GGA-PBEsol run on Cs₂VF₄ in I4/mmm finished: unit-cell volume = 260.5 Å³, number of atoms in the cell = 14